tetragonal Sr3SiO5 (110) covered by hexagonal Ta4AlC3 (0001) was studied in r²SCAN+rVV10, where its shortest distance across equals 1.75 Å and its interface dipole equals 2.16 eV.
Within r²SCAN, Li2TcGaH6 [Cm] is found to have an energy above hull of 38 meV/atom, a cohesive energy of 2.88 eV/atom and a density of 2.92 g/cm³.
Within r²SCAN+U, CaMnP4O12 [C2/c] (at 300 K) is found to have a lattice thermal conductivity of 1.1 W/(m K), an isotopically pure lattice thermal conductivity of 1.1 W/(m K), a lattice thermal conductivity in 100 nm grains of 1.1 W/(m K) and an isochoric heat capacity of 1.98 MJ/(m³ K).
Within MACE-MPA-0 (machine-learned potential), K2ScInCl6 [R-3] is found to have a volume of 32 Å³ per atom.
Within r²SCAN, La4Ni3Ir [Pmm2] is found to have a density of 8.30 g/cm³, an energy above competing phases of 22 meV/atom, a cohesive energy of 5.01 eV/atom and a states at Fermi level of 0.71 per eV per atom.
Li7Cu6O12 [P-1] was studied in r²SCAN, where its volume equals 10 Å³ per atom.
Y4IrAl12 [Im-3m] was studied in r²SCAN, where its colour CIELAB (L*) equals 80, its colour CIELAB (a*) equals 0.00, its colour CIELAB (b*) equals -2 and its colour CIELAB (C*) equals 2.
AgAuIn [I4mm] was studied in r²SCAN, where its bulk modulus equals 90 GPa.
Within r²SCAN, InAlF4 [C2/c] is found to have a mean electron effective mass of 0.82 electron masses.
Within HSE, PdGaSb [F-43m] is found to have a theoretical band gap with spin-orbit coupling of 0.00 eV.
Within r²SCAN with HSE06 band edges, interstitial Ag in wurtzite GaN [P63mc] (in the growth that favours it most) (remark: further charges may be stable) is found to have a formation energy with Fermi level at valence band top (charge +1) of 5.20 eV and a formation energy with Fermi level at valence band top (charge 0) of 8.37 eV.
ZnIn2SnN4 [I-4] (+4.5% shear strain between [100] and [001]) was studied in GGA-PBEsol, where its lowest optical phonon at the zone centre (negative if imaginary) equals 123.6 cm⁻¹.
Ac2IrO6 [P21/c] was studied in r²SCAN, where its sizes of spin moments (with spin-orbit coupling, Ir) equals 1.06 μB and its sizes of spin moments (with spin-orbit coupling, O) equals 0.17 μB.
C22H30FeO4 [P-1] was studied in r²SCAN+rVV10, where its electron mass (at 6° from [1−10]) equals 12 m_e, its electron mass (at 17° from [111]) equals 21 m_e and its electron mass (at 26° from [11−1]) equals 35 m_e.
Within r²SCAN+D3(BJ), the (100) surface plane of YPd7Si2 [I4/mmm] (8.0 Å film) (remark: doubtful: it includes the strain energy of another functional's geometry) is found to have a surface energy of 1.9 J/m².
BeZnSi2P4 [Aem2] was studied in PET-MAD-S 1.6 (machine-learned potential), where its transverse speed of sound in a polycrystal equals 4.450 km/s and its elastic Debye temperature equals 560.9 K.
Within r²SCAN+U, La2Cu2O5 [Cc] is found to have a mean Bader charge (La) of 2.14 e, a mean Bader charge (Cu) of 1.12 e and a mean Bader charge (O) of -1.30 e.
ordered ZnSn0.5Si0.5N2 [Pna21] was studied in r²SCAN+rVV10, where its volume equals 12 Å³ per atom.
Sr2MnBr6 [P21/c] was studied in r²SCAN+U+rVV10 shifted to the HSE06 gap, where its onset of direct absorption at 1 per μm equals 5.07 eV, its theoretical onset above band gap equals 0.30 eV, its onset of direct absorption at 10 per μm equals 5.80 eV, its direct absorption at 589 nm equals 0.00 per μm and its efficiency of an ideal solar cell 0.5 μm thick by direct absorption equals 0.0 %.
Within r²SCAN+rVV10, the (100) surface of BaCuGe [P213] is found to have a surface energy of 0.9 J/m².
Within r²SCAN+rVV10, Tl2CaBr4 [Pbam] is found to have an elastic constant (C44) of 8.7 GPa, an elastic constant (C55) of 13.0 GPa and an elastic constant (C66) of 10.1 GPa.
TiNiIrPt [Pmmm] was studied in r²SCAN, where its formation energy equals -0.8 eV per atom.
C6H7Br2N [P21/c] was studied in r²SCAN+rVV10 shifted to the HSE06 gap, where its refractive index at long wavelengths equals 1.84, its electronic permittivity equals 3.37, its refractive index at 589 nm equals 1.90, its birefringence at long wavelengths equals 0.161, its birefringence at 589 nm equals 0.188 and its Abbe number equals 16.
Pd4Cu5Si [P-1] was studied in r²SCAN, where its density equals 9.92 g/cm³, its energy above competing phases equals 31 meV/atom, its cohesive energy equals 4.30 eV/atom and its states at Fermi level equals 0.28 per eV per atom.